We ran DFT-PBEsol on Ni2TiIn (Fm-3m) and found that its unit cell volume is 220.0 Å³ and its number of formula units Z is 4.
We ran hybrid DFT (HSE06) on Al1 Cu2 Ti1 (P4/mmm) and found that its unit cell volume is 55.31 Å³ and its number of formula units Z is 1.
We ran r²SCAN+rVV10 on C2H2N4O3 (P2_1/c) and found that its unit cell volume is 431.6 Å³ and its number of atoms in the cell is 44.
When Al1 As1 O6 Si1 (P2_12_12_1) is calculated with r²SCAN+rVV10, the unit cell volume is 547.2 Å³, the number of atoms in the cell is 36 and the volume per atom is 15.20 Å³.
We ran DFT-PBEsol on Ag1 Ga1 S2 (P3m1) and found that its unit cell volume (Z = 1) is 73.90 Å³.
We ran r²SCAN+rVV10 on Li4 N2 Ni1 (Immm) (remark: not the ground state) and found that its unit cell volume (Z = 2) is 170.6 Å³ and its volume per atom is 12.18 Å³.
We ran DFT-PBEsol on Au1 In1 Se2 (R-3m) and found that its unit cell volume (hexagonal axes, 12 atoms) is 326.3 Å³.
We ran DFT-PBEsol on C5 Ge1 Si4 (P3m1) and found that its unit cell volume is 106.5 Å³ and its number of formula units Z is 1.
When Lu1 Ni2 Sb1 (P6_3/mmc) is calculated with DFT (r2SCAN), the unit cell volume is 133.7 Å³, the number of formula units Z is 2 and the volume per atom is 16.71 Å³.
When Cd1 P2 S6 Zn1 (C2) is calculated with PBE+D3(BJ), the unit cell volume is 408.3 Å³, the number of formula units Z is 2 and the volume per atom is 20.42 Å³.
We ran DFT (r2SCAN) on Mg2AgAuAs2 (Pm) and found that its unit cell volume is 482.4 Å³ and its number of formula units Z is 4.
We ran r²SCAN+rVV10 on Bi1 F6 K2 Tl1 (P2_1) and found that its unit cell volume (Z = 2) is 379.4 Å³.
We ran LAK on cubic double perovskite MgSr2TeO6 and found that its unit cell volume is 503.1 Å³ and its number of formula units Z is 4.
We ran DFT (r2SCAN) on Co1 Cu1 K1 S2 (I-4m2) and found that its unit cell volume is 195.5 Å³ and its number of atoms in the cell is 10.
We ran DFT (LDA) on Al1 Pb1 Sc3 (Pm-3m) and found that its unit cell volume is 124.0 Å³ and its number of formula units Z is 1.
We ran DFT (r2SCAN) on K3 O7 Os2 (I4/mmm) and found that its unit cell volume is 318.2 Å³ and its number of atoms in the cell is 24.
When WMo2Fe2P5 (P-6m2) is calculated with DFT (r2SCAN), the unit cell volume (10 atoms) is 136.3 Å³.
When I3 Ru1 (Pmmn) is calculated with r²SCAN+rVV10, the unit cell volume (16 atoms) is 529.0 Å³.
We ran MEAM (force field) on Al3 Ti2 (Fmmm) and found that its unit cell volume is 330.7 Å³ and its number of atoms in the cell is 20.
We ran DFT-PBEsol on As2 K3 Na6 P1 (Immm) and found that its unit cell volume is 577.7 Å³, its number of atoms in the cell is 24 and its volume per atom is 24.07 Å³.
When Ag7AsS6 (P213) is calculated with B3LYP, the unit cell volume (56 atoms) is 1297 Å³.
When BaSn2Te3 (Pmc21) is calculated with r²SCAN+rVV10, the unit cell volume (Z = 2) is 423.7 Å³.
We ran PET-OMat-S (machine-learned potential) on HfSnO4 (Cm) and found that its unit cell volume is 352.0 Å³, its number of atoms in the cell is 24 and its volume per atom is 14.66 Å³.
When Ge1 La4 Se3 (I4/mmm) is calculated with DFT (r2SCAN), the unit cell volume is 466.9 Å³ and the number of formula units Z is 2.
We ran DFT (r2SCAN) on Mg1 Mo1 N2 (P-6m2) and found that its unit cell volume is 155.0 Å³, its number of atoms in the cell is 16 and its volume per atom is 9.690 Å³.
We ran DFT-PBEsol on B1 Pd2 (P6_3/mmc) and found that its unit cell volume is 72.75 Å³ and its number of atoms in the cell is 6.
We ran DFT-PBEsol on Mg2CdZnSe4 (P-4m2) and found that its unit cell volume is 205.1 Å³ and its number of atoms in the cell is 8.
We ran DFT-PBE on Ge1 N2 Zn1 (R3m) and found that its unit cell volume (hexagonal axes, 12 atoms) is 143.7 Å³.
We ran r²SCAN+SOC on Al6 Ti2 Y1 (P6/mmm) and found that its unit cell volume is 157.7 Å³ and its number of atoms in the cell is 9.
We ran DFT (LDA) on Ga2 Mg1 Se4 (I-4) and found that its unit cell volume (Z = 2) is 339.2 Å³ and its volume per atom is 24.23 Å³.
We ran DFT-PBEsol on SeO2 (P43212) and found that its unit cell volume is 168.1 Å³ and its number of formula units Z is 4.
We ran DFT (LDA) on Si1 Ti1 (Cmmm) and found that its unit cell volume is 55.27 Å³, its number of formula units Z is 2 and its volume per atom is 13.82 Å³.